Calculated properties

- B2 AlCo: MACE-MPA-0 (machine-learned potential) volume of the unit cell 23.16 Å³, number of formula units Z 1
- NiZnV2O7 [C2, No. 5]: PBE+U volume of the unit cell (44 atoms) 614.2 Å³
- TiCu3 [Fm-3m]: hybrid DFT (HSE06) volume of the unit cell (Z = 4) 206.6 Å³
- PtI2Br [C2/c]: PET-OMat-S+D3(BJ) (machine-learned potential) volume of the unit cell 984.0 Å³, number of atoms in the cell 32
- InGaNSb [R3m, No. 160]: DFT (LDA) volume of the unit cell (hexagonal axes) 252.1 Å³, number of atoms in the cell 12
- Ga2AlInO6 [Cm, No. 8]: DFT-PBEsol volume of the unit cell 224.3 Å³, number of formula units Z 2, volume per atom 11.21 Å³
- trigonal Se [P3_121, No. 152]: DFT (LDA) (remark: doubtful: it relaxed to a cell whose proportions differ from the given one's by over 8%) volume of the unit cell (3 atoms) 68.29 Å³
- Ba3ThSe7 [Imm2, No. 44]: RPBE volume of the unit cell (Z = 2) 742.1 Å³, volume per atom 33.73 Å³